First-principles data

Within r2SCAN+rVV10, hexagonal barium zinc bismuth oxide (Ba2Zn2Bi2O) in P6_3/mmc is found to have a heat capacity Cv at 50 K of 81.9 J/(mol K), a heat capacity Cv at 100 K of 130.2 J/(mol K), a heat capacity Cv at 200 K of 158.2 J/(mol K), a heat capacity Cv at 298 K of 166.6 J/(mol K), a heat capacity Cv at 600 K of 172.2 J/(mol K) and a heat capacity Cv at 1000 K of 173.6 J/(mol K). Within r2SCAN+U, Co(VO)2(PO4)2 in P21/c is found to have a heat capacity Cv at 50 K of 27 J/(mol K), a heat capacity Cv at 100 K of 92 J/(mol K), a heat capacity Cv at 200 K of 190 J/(mol K), a heat capacity Cv at 298 K of 248 J/(mol K), a heat capacity Cv at 600 K of 326 J/(mol K) and a heat capacity Cv at 1000 K of 354 J/(mol K). Within DFT-r2SCAN, tetragonal platinum chromium tin oxide (PtCrSnO6) in P4_2nm is found to have a heat capacity Cv at 50 K of 16.2 J/(mol K), a heat capacity Cv at 100 K of 55.8 J/(mol K), a heat capacity Cv at 200 K of 122.4 J/(mol K), a heat capacity Cv at 298 K of 162.0 J/(mol K), a heat capacity Cv at 600 K of 204.3 J/(mol K) and a heat capacity Cv at 1000 K of 216.9 J/(mol K). rhombohedral rhodium sulfide (Rh2S3) in R-3c was studied in DFT-r2SCAN, where its heat capacity Cv at 50 K equals 13.5 J/(mol K), its heat capacity Cv at 100 K equals 45.5 J/(mol K), its heat capacity Cv at 200 K equals 90.0 J/(mol K), its heat capacity Cv at 298 K equals 106.5 J/(mol K), its heat capacity Cv at 600 K equals 120.0 J/(mol K) and its heat capacity Cv at 1000 K equals 123.0 J/(mol K). CuGaI3Br in P1 was studied in r2SCAN+rVV10, where its heat capacity Cv at 50 K equals 81.6 J/(mol K), its heat capacity Cv at 100 K equals 119.4 J/(mol K), its heat capacity Cv at 200 K equals 140.4 J/(mol K), its heat capacity Cv at 298 K equals 145.2 J/(mol K), its heat capacity Cv at 600 K equals 148.8 J/(mol K) and its heat capacity Cv at 1000 K equals 149.4 J/(mol K). Within DFT-r2SCAN, rhombohedral potassium lithium tantalum oxide (KLi6TaO6) in R-3m is found to have a heat capacity Cv at 50 K of 27 J/(mol K), a heat capacity Cv at 100 K of 76 J/(mol K), a heat capacity Cv at 200 K of 185 J/(mol K), a heat capacity Cv at 298 K of 251 J/(mol K), a heat capacity Cv at 600 K of 319 J/(mol K) and a heat capacity Cv at 1000 K of 337 J/(mol K). BiSb3Te6 in R3m was studied in r2SCAN+rVV10, where its heat capacity Cv at 50 K equals 151 J/(mol K), its heat capacity Cv at 100 K equals 216 J/(mol K), its heat capacity Cv at 200 K equals 240 J/(mol K), its heat capacity Cv at 298 K equals 245 J/(mol K), its heat capacity Cv at 600 K equals 248 J/(mol K) and its heat capacity Cv at 1000 K equals 249 J/(mol K). Within DFT-r2SCAN, LaBiAl2O6 in Imm2 is found to have a heat capacity Cv at 50 K of 31 J/(mol K), a heat capacity Cv at 100 K of 73 J/(mol K), a heat capacity Cv at 200 K of 147 J/(mol K), a heat capacity Cv at 298 K of 188 J/(mol K), a heat capacity Cv at 600 K of 231 J/(mol K) and a heat capacity Cv at 1000 K of 242 J/(mol K). Within DFT-r2SCAN, trigonal strontium zinc palladium fluoride (SrZnPdF6) in P312 is found to have a heat capacity Cv at 50 K of 49.5 J/(mol K), a heat capacity Cv at 100 K of 108.9 J/(mol K), a heat capacity Cv at 200 K of 174.6 J/(mol K), a heat capacity Cv at 298 K of 198.9 J/(mol K), a heat capacity Cv at 600 K of 217.8 J/(mol K) and a heat capacity Cv at 1000 K of 222.3 J/(mol K). trigonal nickel iridium fluoride (NiIrF6) in P-31c was studied in r2SCAN+U, where its heat capacity Cv at 50 K equals 28.0 J/(mol K), its heat capacity Cv at 100 K equals 74.4 J/(mol K), its heat capacity Cv at 200 K equals 135.2 J/(mol K), its heat capacity Cv at 298 K equals 163.2 J/(mol K), its heat capacity Cv at 600 K equals 188.8 J/(mol K) and its heat capacity Cv at 1000 K equals 195.2 J/(mol K). monoclinic bismuth bromide (BiBr3) in C2/m was studied in r2SCAN+rVV10, where its heat capacity Cv at 50 K equals 60.0 J/(mol K), its heat capacity Cv at 100 K equals 84.8 J/(mol K), its heat capacity Cv at 200 K equals 95.6 J/(mol K), its heat capacity Cv at 298 K equals 97.6 J/(mol K), its heat capacity Cv at 600 K equals 99.2 J/(mol K) and its heat capacity Cv at 1000 K equals 99.6 J/(mol K). Experiment gives BiBr3 (P21/c) a heat capacity of 109 J/(mol K) (298 K). rhombohedral barium scandium iridium oxide (Ba3ScIrO6) in R-3c was studied in DFT-r2SCAN, where its heat capacity Cv at 50 K equals 51 J/(mol K), its heat capacity Cv at 100 K equals 113 J/(mol K), its heat capacity Cv at 200 K equals 192 J/(mol K), its heat capacity Cv at 298 K equals 229 J/(mol K), its heat capacity Cv at 600 K equals 261 J/(mol K) and its heat capacity Cv at 1000 K equals 270 J/(mol K). Within DFT-r2SCAN, CaB4O6F2 in P-1 is found to have a heat capacity Cv at 50 K of 31 J/(mol K), a heat capacity Cv at 100 K of 72 J/(mol K), a heat capacity Cv at 200 K of 133 J/(mol K), a heat capacity Cv at 298 K of 179 J/(mol K), a heat capacity Cv at 600 K of 260 J/(mol K) and a heat capacity Cv at 1000 K of 296 J/(mol K). tetragonal europium osmium phosphide (EuOs2P2) in I4/mmm was studied in DFT-r2SCAN, where its heat capacity Cv at 50 K equals 38.5 J/(mol K), its heat capacity Cv at 100 K equals 68.5 J/(mol K), its heat capacity Cv at 200 K equals 100.0 J/(mol K), its heat capacity Cv at 298 K equals 112.0 J/(mol K), its heat capacity Cv at 600 K equals 121.0 J/(mol K) and its heat capacity Cv at 1000 K equals 123.5 J/(mol K). Within DFT-r2SCAN, hexagonal copper fluoride (CuF3) in P6_322 is found to have a heat capacity Cv at 50 K of 8.4 J/(mol K), a heat capacity Cv at 100 K of 31.2 J/(mol K), a heat capacity Cv at 200 K of 65.6 J/(mol K), a heat capacity Cv at 298 K of 80.8 J/(mol K), a heat capacity Cv at 600 K of 94.4 J/(mol K) and a heat capacity Cv at 1000 K of 97.6 J/(mol K). G-phase Zr6Co7Al16 was studied in DFT-r2SCAN, where its heat capacity Cv at 50 K equals 90 J/(mol K), its heat capacity Cv at 100 K equals 307 J/(mol K), its heat capacity Cv at 200 K equals 554 J/(mol K), its heat capacity Cv at 298 K equals 638 J/(mol K), its heat capacity Cv at 600 K equals 699 J/(mol K) and its heat capacity Cv at 1000 K equals 716 J/(mol K). CuCd2InS4 in I-42m was studied in DFT-r2SCAN, where its heat capacity Cv at 50 K equals 66.4 J/(mol K), its heat capacity Cv at 100 K equals 118.4 J/(mol K), its heat capacity Cv at 200 K equals 168.8 J/(mol K), its heat capacity Cv at 298 K equals 184.0 J/(mol K), its heat capacity Cv at 600 K equals 195.2 J/(mol K) and its heat capacity Cv at 1000 K equals 198.4 J/(mol K). orthorhombic HoAsS in Pnma was studied in DFT-r2SCAN, where its heat capacity Cv at 50 K equals 20.7 J/(mol K), its heat capacity Cv at 100 K equals 46.5 J/(mol K), its heat capacity Cv at 200 K equals 65.1 J/(mol K), its heat capacity Cv at 298 K equals 70.2 J/(mol K), its heat capacity Cv at 600 K equals 73.5 J/(mol K) and its heat capacity Cv at 1000 K equals 74.4 J/(mol K). Within DFT-r2SCAN, monoclinic Mg2MoO4(SeO3) in P2_1 is found to have a heat capacity Cv at 50 K of 36 J/(mol K), a heat capacity Cv at 100 K of 88 J/(mol K), a heat capacity Cv at 200 K of 162 J/(mol K), a heat capacity Cv at 298 K of 201 J/(mol K), a heat capacity Cv at 600 K of 249 J/(mol K) and a heat capacity Cv at 1000 K of 264 J/(mol K). Within DFT-r2SCAN, hexagonal K3GdSi2O7 in P6_3/mcm is found to have a heat capacity Cv at 50 K of 62 J/(mol K), a heat capacity Cv at 100 K of 134 J/(mol K), a heat capacity Cv at 200 K of 205 J/(mol K), a heat capacity Cv at 298 K of 243 J/(mol K), a heat capacity Cv at 600 K of 294 J/(mol K) and a heat capacity Cv at 1000 K of 312 J/(mol K). rhombohedral thallium ytterbium sulfide (TlYbS2) in R-3m was studied in DFT-r2SCAN, where its heat capacity Cv at 50 K equals 42.4 J/(mol K), its heat capacity Cv at 100 K equals 70.8 J/(mol K), its heat capacity Cv at 200 K equals 90.4 J/(mol K), its heat capacity Cv at 298 K equals 95.2 J/(mol K), its heat capacity Cv at 600 K equals 98.8 J/(mol K) and its heat capacity Cv at 1000 K equals 99.2 J/(mol K). Within r2SCAN+rVV10, tetragonal ordered CuIn0.5Al0.5Te2 in I-4 is found to have a heat capacity Cv at 50 K of 41.6 J/(mol K), a heat capacity Cv at 100 K of 71.2 J/(mol K), a heat capacity Cv at 200 K of 90.0 J/(mol K), a heat capacity Cv at 298 K of 95.2 J/(mol K), a heat capacity Cv at 600 K of 98.4 J/(mol K) and a heat capacity Cv at 1000 K of 99.2 J/(mol K). monoclinic barium ruthenium oxide (BaRuO4) in P2_1/c was studied in DFT-r2SCAN, where its heat capacity Cv at 50 K equals 40.2 J/(mol K), its heat capacity Cv at 100 K equals 75.0 J/(mol K), its heat capacity Cv at 200 K equals 105.0 J/(mol K), its heat capacity Cv at 298 K equals 120.0 J/(mol K), its heat capacity Cv at 600 K equals 139.2 J/(mol K) and its heat capacity Cv at 1000 K equals 145.2 J/(mol K). Within r2SCAN+rVV10, tetragonal barium bismuth oxide (Ba5Bi3O) in I4/mcm is found to have a heat capacity Cv at 50 K of 143.1 J/(mol K), a heat capacity Cv at 100 K of 188.1 J/(mol K), a heat capacity Cv at 200 K of 212.4 J/(mol K), a heat capacity Cv at 298 K of 218.7 J/(mol K), a heat capacity Cv at 600 K of 223.2 J/(mol K) and a heat capacity Cv at 1000 K of 224.1 J/(mol K).